## Pnma Sr2Sn(100) on Fm-3m Li3Sb(100)
r2SCAN+rVV10 results
W_sep: 1.21 J/m²
shortest interatomic distance across the interface: 2.76 Å
interface dipole: -0.05 eV

## rutile germanium(IV) oxide, migration of the F_O–V_O pair, q=+1
r²SCAN results
migration barrier in all three dimensions: 3.65 eV
highest saddle-point energy for solute jumps: 3.65 eV

## LaTa2O6 in C2/m
r2SCAN, from the Fermi surface results
⟨ω_p⟩: 2.38 eV

## Pd2ZrAl in R-3m
r²SCAN results
L*: 70
a* value: 0.00
b* value: 3
chroma C*: 3

## Ti4P3 on AlN(0001)
r2SCAN with HSE06 band edges results
remark: this method failed its lab check
Schottky barrier Φ_n: 2.48 eV
Schottky barrier Φ_p: 3.13 eV

## Ta-Au compound Ta3Au in #123
rSCAN results
remark: doubtful: it includes the strain energy of another functional's geometry
formation enthalpy: -0.04 eV atom⁻¹

## monazite-type lanthanum orthovanadate, Cr_V defect
HSE results
charge-state transition level (1+/0) referenced to the VBM: 2.46 eV
charge-state transition level (1+/0) under the CBM: 2.69 eV
charge-state transition level (0/1-) referenced to the VBM: 3.09 eV
charge-state transition level (0/1-) under the CBM: 2.06 eV

## S (elemental sulfur) in #67, at 1 GPa
DFT-LDA results
min. optical phonon freq. at Γ (imag. as negative): 88.94 cm^-1

## La2CoGeN in #11
r²SCAN results
shear modulus G: 36.4 GPa
Young's modulus: 94.7 GPa
ν: 0.30
mass density: 6.70 g/cc
bulk modulus: 79.0 GPa
universal anisotropy index A^U: 0.14

## yttrium palladium silicide (YPd6Si) in #123
HSE results
density of states within about 0.2 eV of the Fermi energy: 0.200 states/eV per atom

## manganese neptunium fluoride (MnNpF6) in #225
HSE results
calculated lowest direct bandgap: 3.64 eV

## Ti-Ga compound TiGa2 in #141
r²SCAN results
phonon energy ħω below which 50% of the resistivity ρ(77 K) arises: 18 meV

## diamond-cubic germanium, Sb_Ge–P_Ge complex
HSE results
pair binding energy for E_F at the VBM (positive means attraction): -0.43 eV
pair binding energy for E_F at midgap (positive means attraction): -0.43 eV
pair binding energy for E_F at the CBM (positive means attraction): 0.25 eV
pair binding energy for neutral defects (positive means attraction): 0.25 eV

## lithium silver neptunium chloride (LiAgNpCl6) in #163
r2SCAN+rVV10 results
m_h (∥ ab): 7.1 m_0
m_h* along c: 30 m_0

## LuBi(BO3)2 in R-3, Ni on Lu's site, in the growth that favours it most
r2SCAN with HSE06 band edges results
E_form at the VBM (q = 0): 1.43 eV
E_form at the VBM (q = -1): 2.60 eV
E_form at the VBM (q = -2): 7.29 eV
E_form at the VBM (q = -3): 11.32 eV

## rubidium cerium promethium sulfide (Rb4CePm3S8) in #166
r2SCAN+rVV10 shifted to the HSE06 gap results
long-wavelength refractive index: 2.00
electronic part of the relative permittivity (ε_el): 4.00
optical constant n at 589 nm: 2.05
static electronic birefringence: 0.083
birefringence (λ = 589 nm): 0.095
Abbe value: 26